First-principles data

When La3GaSe2 in Immm is calculated with r2SCAN+rVV10 (remark: metallic, and in good metals electrons carry most of the heat), the ratio of bulk modulus to shear modulus is 1.84, the speed of longitudinal sound waves is 4.28 km s⁻¹, the sound velocity vT (shear mode) is 2.40 km s⁻¹, the average sound velocity is 2.67 km s⁻¹, the characteristic Debye temperature Θ is 259 K and the minimum lattice thermal conductivity κ_min is 0.53 W m-1 K-1. When Na2PdH6 in Fm-3m (under uniaxial strain of +2% in the [001] direction) is calculated with r2SCAN+D3(BJ), the strain-induced change in total energy is 0.513 meV atom⁻¹ and the axial stress under uniaxial loading (tensile positive) is 0.812 GPa. When PdPt9Ga2 in P4/mmm is calculated with r2SCAN, the reflectivity at 450 nm is 60 %, the reflectivity at 550 nm is 65 %, the reflectivity at 633 nm is 65 % and the reflectivity at 650 nm is 65 %. We ran r2SCAN on CoIrZnGe in F-43m and found that its reflectivity at 450 nm is 48 %, its reflectivity at 550 nm is 56 %, its reflectivity at 633 nm is 60 % and its reflectivity at 650 nm is 59 %.